Computed values

LiTlSe2 in I-42d by HSE => computed band-gap energy 1.67 eV
La$_{7}$Mo$_{7}$O$_{30}$ in R$\bar{3}$, evaluated at temperature T = 600 K by r2SCAN+U => κ$_{lat}$ (a axis) 1.3 W/(m·K), lattice thermal conductivity κ$_{l}$ in the b direction 1.3 W/(m·K), κ$_{ph}$ ∥ c 1.6 W/(m·K)
Sr$_{3}$Zn$_{2}$Bi$_{4}$ in C2/m by r2SCAN+rVV10 => first-neighbor distance r(Zn–Bi) 2.84 Å, first-neighbor distance r(Sr–Bi) 3.26 Å
ordered LiTa$_{0.75}$Nb$_{0.25}$O$_{3}$ in R3, evaluated at temperature T = 600 K by r²SCAN => median mean free path of heat-carrying phonons 9.6 nm, median velocity of the phonons responsible for heat conduction 3.1 km s⁻¹, median relaxation time τ of the heat carriers 2.8 ps
C$_{4}$H$_{8}$F$_{2}$O$_{6}$Pb$_{2}$S$_{2}$ in C2/c by r2SCAN+rVV10 => F 2p electron count per atom (filled states) 5.6, mean energy of the filled fluorine 2p states measured from the valence band edge -3.00 eV
HgCdTe2 in Cm, Cd vacancy, site 2a at 0.75 0 0.25 by r2SCAN+rVV10 with HSE06 band edges => transition level ε(0/2−) measured from the VBM 0.22 eV, transition level ε(0/2−) measured down from the CBM 0.51 eV
GeSi$_{13}$ in C2, neutral hydrogen interstitial, 56-atom supercell, Ge-rich conditions by GGA-PBEsol => formation energy E$_{f}$ 1.33 eV
CaMo(PO$_{4}$)$_{2}$ in C2/m by r2SCAN+U => mean net atomic charge of Ca from Bader analysis 1.70 e, mean net atomic charge of Mo from Bader analysis 2.49 e, mean net atomic charge of P from Bader analysis 3.88 e, mean net atomic charge of O from Bader analysis -1.49 e
CaFeRuB$_{2}$ in I$\bar{4}$m2 by r²SCAN => magnetic moment per atom 0.39 μB/atom
Sr$_{4}$RhNbO$_{8}$ in Cmmm by r²SCAN => elastic stiffness constant C$_{44}$ 60.4 GPa, elastic stiffness constant C$_{55}$ 115 GPa, elastic stiffness constant C$_{66}$ 63.6 GPa
Ti6Ga2C in P4/mmm by r²SCAN => volume 15.2 Å^3/atom
Rb$_{2}$GeBr$_{2}$Cl$_{4}$ in I4/mmm by r2SCAN+rVV10 => hull distance 6 meV/atom, cohesive energy (E$_{coh}$) 3.10 eV per atom, mass per unit volume 3.59 g/cm^3
CaYbI$_{4}$ in P2/m by r2SCAN shifted to the HSE06 gap+SOC => computed absorption onset energy minus bandgap 0.01 eV, threshold energy for direct absorption of 10 per micrometer 6.73 eV, linear absorption coefficient (direct transitions, 589 nm) 0.00 per μm, ideal solar conversion efficiency of a 0.5 micron thick PV cell without phonon-assisted absorption 11.9 %
AgCuFeF$_{6}$ in C2/c by r2SCAN+U and HSE06 => highest longitudinal-optic (LO) polar mode frequency 577 cm⁻¹
InAl3P2Sb2 in Cm, +2.25% shear strain between [010] and [001] by HSE (remark: without LO-TO splitting) => highest optical phonon frequency at Γ 395 cm⁻¹
Zr$_{2}$GaBi$_{3}$ in P$\bar{4}$m2 by r²SCAN => CIE L* 77, CIELAB a* -2, CIELAB yellow-blue coordinate b* -2, CIELAB chroma C* 3
Zr$_{6}$AuAl in P4/mmm by r²SCAN => mean net atomic charge of Zr from Bader analysis 0.59 e, mean net atomic charge of Au from Bader analysis -2.27 e, mean net atomic charge of Al from Bader analysis -1.30 e
Cu$_{3}$MnO$_{6}$ in Cmmm by r2SCAN+U => mean net atomic charge of Cu from Bader analysis 1.35 e, mean net atomic charge of Mn from Bader analysis 1.87 e, mean net atomic charge of O from Bader analysis -0.99 e
K$_{2}$Fe$_{3}$(P$_{2}$O$_{7}$)$_{2}$·2H$_{2}$O in P2$_{1}$/c by r2SCAN+U => highest spin moment in any atom-centred sphere 3.52 μ_B, avg. spin splitting (VBM − 1 eV to VBM) 0.001 eV, splitting between spin-up and spin-down bands averaged over the bottom 1 eV of empty states 0.003 eV, min E(other magnetic orders) − min E(altermagnetic orders) 0.0 meV per magnetic atom
MnAlO(PO$_{4}$) in P2$_{1}$/c by r2SCAN+U => electron effective mass at 6° from the c axis 0.51 m_e, electron effective mass along [010] 0.53 m_e, electron effective mass at 6° from the normal to the bc plane 0.54 m_e
CuSeO$_{4}$ in C222$_{1}$ by r2SCAN+U => average QTAIM atomic volume of Cu 11.8 Å3, average QTAIM atomic volume of Se 7.9 Å3, average QTAIM atomic volume of O 15.8 Å3
ScZrV$_{2}$Sb$_{2}$ in I4mm by r²SCAN => volume 20.0 Å^3/atom
Ba$_{2}$MgIn$_{7}$(112) slab in P$\bar{4}$m2, terminated by 2 In, with Ba$_{2}$MgIn$_{3}$ beneath by r²SCAN => surface energy γ 0.57 J m-2
ordered In$_{0.25}$Al$_{0.75}$As$_{0.125}$P$_{0.125}$Sb$_{0.75}$ in Cm, under biaxial strain of -4.5% in the (001) plane, other dimensions fixed by r²SCAN (remark: doubtful: two programs disagree under PBEsol) => energy relative to the unstrained structure 55.56 meV/atom